Simulation summary

Formula  Symmetry  Theory  Result
monoclinic BaMo3(BO3)4  C2, monoclinic  r2SCAN+U  elastic stiffness constant C44 27.6 GPa; elastic stiffness constant C55 48.0 GPa; elastic stiffness constant C66 99.7 GPa; elastic stiffness constant C15 -20.6 GPa; elastic stiffness constant C25 -7.8 GPa; elastic stiffness constant C35 -54.3 GPa
monoclinic CuAgGa  C2/m, monoclinic  DFT-r2SCAN  elastic stiffness constant C44 49.1 GPa; elastic stiffness constant C55 43.7 GPa; elastic stiffness constant C66 41.9 GPa; elastic stiffness constant C15 9.9 GPa; elastic stiffness constant C25 3.2 GPa; elastic stiffness constant C35 -25.6 GPa
EuPd  Cmcm  DFT-r2SCAN  elastic stiffness constant C11 76.2 GPa; elastic stiffness constant C12 34.8 GPa; elastic stiffness constant C13 46.0 GPa; elastic stiffness constant C22 85.0 GPa; elastic stiffness constant C23 46.7 GPa; elastic stiffness constant C33 80.0 GPa
orthorhombic K3NbSe4  Pnma, orthorhombic  r2SCAN+rVV10  elastic stiffness constant C11 36.8 GPa; elastic stiffness constant C12 15.3 GPa; elastic stiffness constant C13 10.1 GPa; elastic stiffness constant C22 26.5 GPa; elastic stiffness constant C23 12.9 GPa; elastic stiffness constant C33 31.4 GPa
orthorhombic Au2Ga  Cmc21, orthorhombic  DFT-r2SCAN  elastic stiffness constant C44 38.9 GPa; elastic stiffness constant C55 37.1 GPa; elastic stiffness constant C66 17.6 GPa
monoclinic Pb2TiO(SeO3)2ClF  P21, monoclinic  DFT-r2SCAN  elastic stiffness constant C46 10.3 GPa
orthorhombic LaRh2Pt3  Cmmm, orthorhombic  DFT-r2SCAN  elastic stiffness constant C44 76.8 GPa; elastic stiffness constant C55 80.7 GPa; elastic stiffness constant C66 71.2 GPa
orthorhombic VRuIr2  Ama2, orthorhombic  DFT-r2SCAN  elastic stiffness constant C11 631 GPa; elastic stiffness constant C12 197 GPa; elastic stiffness constant C13 207 GPa; elastic stiffness constant C22 599 GPa; elastic stiffness constant C23 194 GPa; elastic stiffness constant C33 574 GPa
Cu2NiSnS4  C2  DFT-r2SCAN  elastic stiffness constant C11 114 GPa; elastic stiffness constant C12 58.9 GPa; elastic stiffness constant C13 47.3 GPa; elastic stiffness constant C22 95.4 GPa; elastic stiffness constant C23 69.6 GPa; elastic stiffness constant C33 124 GPa
monoclinic YAgS2  P2/m, monoclinic  DFT-r2SCAN  elastic stiffness constant C44 33.2 GPa; elastic stiffness constant C55 11.1 GPa; elastic stiffness constant C66 7.2 GPa; elastic stiffness constant C15 -15.5 GPa; elastic stiffness constant C25 -9.9 GPa; elastic stiffness constant C35 -8.9 GPa
trigonal Bi4In2S9  P-3c1, trigonal  r2SCAN+rVV10  elastic stiffness constant C11 101 GPa; elastic stiffness constant C12 64.6 GPa; elastic stiffness constant C13 59.3 GPa; elastic stiffness constant C33 90.7 GPa; elastic stiffness constant C44 25.4 GPa; elastic stiffness constant C14 -1.6 GPa
orthorhombic Nb12GaSn3  Pmmm, orthorhombic  DFT-r2SCAN  elastic stiffness constant C44 30.7 GPa; elastic stiffness constant C55 28.2 GPa; elastic stiffness constant C66 30.5 GPa
BaCuZn2F8  P-1  DFT-r2SCAN  elastic stiffness constant C11 60.6 GPa; elastic stiffness constant C12 29.3 GPa; elastic stiffness constant C13 37.9 GPa; elastic stiffness constant C22 68.8 GPa; elastic stiffness constant C23 36.5 GPa; elastic stiffness constant C33 90.8 GPa
tetragonal CeRh2Si2  I4/mmm, tetragonal  DFT-r2SCAN  elastic stiffness constant C11 241 GPa; elastic stiffness constant C12 104 GPa; elastic stiffness constant C13 86.0 GPa; elastic stiffness constant C33 211 GPa; elastic stiffness constant C44 107 GPa; elastic stiffness constant C66 127 GPa
monoclinic Ca2HfZrN4  P2/m, monoclinic  DFT-r2SCAN  elastic stiffness constant C11 389 GPa; elastic stiffness constant C12 88.7 GPa; elastic stiffness constant C13 72.6 GPa; elastic stiffness constant C22 389 GPa; elastic stiffness constant C23 72.8 GPa; elastic stiffness constant C33 360 GPa
trigonal Sr3Pd2Zn2P4  P-3m1, trigonal  DFT-r2SCAN  elastic stiffness constant C11 150 GPa; elastic stiffness constant C12 64.8 GPa; elastic stiffness constant C13 37.6 GPa; elastic stiffness constant C33 120 GPa; elastic stiffness constant C44 35.5 GPa; elastic stiffness constant C14 -3.9 GPa
Ba2RhPtBi4  Amm2  r2SCAN+rVV10  elastic stiffness constant C11 95.3 GPa; elastic stiffness constant C12 43.7 GPa; elastic stiffness constant C13 54.2 GPa; elastic stiffness constant C22 76.1 GPa; elastic stiffness constant C23 38.1 GPa; elastic stiffness constant C33 96.7 GPa
Sr4AuGa3  Pmm2  DFT-r2SCAN  elastic stiffness constant C11 68.6 GPa; elastic stiffness constant C12 22.3 GPa; elastic stiffness constant C13 21.3 GPa; elastic stiffness constant C22 46.9 GPa; elastic stiffness constant C23 29.5 GPa; elastic stiffness constant C33 46.1 GPa
triclinic Fe7(HPO4)4(PO4)2  P-1, triclinic  r2SCAN+U  elastic stiffness constant C44 41.9 GPa; elastic stiffness constant C55 38.4 GPa; elastic stiffness constant C66 31.5 GPa; elastic stiffness constant C14 -8.7 GPa; elastic stiffness constant C15 -6.4 GPa; elastic stiffness constant C16 4.0 GPa
monoclinic Y2Ni5B4  C2/m, monoclinic  DFT-r2SCAN  elastic stiffness constant C11 323 GPa; elastic stiffness constant C12 123 GPa; elastic stiffness constant C13 98.1 GPa; elastic stiffness constant C22 277 GPa; elastic stiffness constant C23 95.9 GPa; elastic stiffness constant C33 281 GPa
Ni2Ru  C2/m  DFT-r2SCAN  elastic stiffness constant C46 13.1 GPa
Mg5Ga  Amm2  DFT-r2SCAN  elastic stiffness constant C44 16.6 GPa; elastic stiffness constant C55 7.7 GPa; elastic stiffness constant C66 20.7 GPa
monoclinic PrAs2  P21/c, monoclinic  DFT-r2SCAN  elastic stiffness constant C46 -2.4 GPa
ZnGa2SeS3  P1  DFT-r2SCAN  elastic stiffness constant C44 43.3 GPa; elastic stiffness constant C55 43.2 GPa; elastic stiffness constant C66 42.4 GPa; elastic stiffness constant C14 0.6 GPa; elastic stiffness constant C15 -3.0 GPa; elastic stiffness constant C16 2.7 GPa
tetragonal Y5PtCu4  P4/mmm, tetragonal  DFT-r2SCAN  elastic stiffness constant C11 133 GPa; elastic stiffness constant C12 56.6 GPa; elastic stiffness constant C13 56.0 GPa; elastic stiffness constant C33 130 GPa; elastic stiffness constant C44 36.8 GPa; elastic stiffness constant C66 37.9 GPa
tetragonal Be2TeS  I-42d, tetragonal  DFT-r2SCAN  elastic stiffness constant C11 127 GPa; elastic stiffness constant C12 47.6 GPa; elastic stiffness constant C13 49.3 GPa; elastic stiffness constant C33 128 GPa; elastic stiffness constant C44 67.9 GPa; elastic stiffness constant C66 66.3 GPa
triclinic Ta2RuTe4  P-1, triclinic  r2SCAN+rVV10  elastic stiffness constant C24 -2.0 GPa; elastic stiffness constant C25 2.5 GPa; elastic stiffness constant C26 -2.8 GPa; elastic stiffness constant C34 1.2 GPa; elastic stiffness constant C35 -11.5 GPa; elastic stiffness constant C36 -1.4 GPa
ZnGeO3 ilmenite  -  DFT-r2SCAN  elastic stiffness constant C11 381 GPa; elastic stiffness constant C12 169 GPa; elastic stiffness constant C13 104 GPa; elastic stiffness constant C33 282 GPa; elastic stiffness constant C44 30.6 GPa; elastic stiffness constant C14 20.2 GPa
hexagonal CaCoOS  P63mc, hexagonal  r2SCAN and HSE06  elastic stiffness constant C11 140 GPa; elastic stiffness constant C12 59.3 GPa; elastic stiffness constant C13 54.4 GPa; elastic stiffness constant C33 100 GPa; elastic stiffness constant C44 38.9 GPa
tetragonal TaNb2Au2  I4/mmm, tetragonal  DFT-r2SCAN  elastic stiffness constant C11 255 GPa; elastic stiffness constant C12 180 GPa; elastic stiffness constant C13 147 GPa; elastic stiffness constant C33 285 GPa; elastic stiffness constant C44 69.7 GPa; elastic stiffness constant C66 101 GPa
Ta2CoSi2  C2/m  DFT-r2SCAN  elastic stiffness constant C11 380 GPa; elastic stiffness constant C12 180 GPa; elastic stiffness constant C13 129 GPa; elastic stiffness constant C22 336 GPa; elastic stiffness constant C23 158 GPa; elastic stiffness constant C33 424 GPa
tetragonal La2Au4ZnSi3  P-4m2, tetragonal  DFT-r2SCAN  elastic stiffness constant C11 183 GPa; elastic stiffness constant C12 60.4 GPa; elastic stiffness constant C13 96.4 GPa; elastic stiffness constant C33 155 GPa; elastic stiffness constant C44 60.1 GPa; elastic stiffness constant C66 39.4 GPa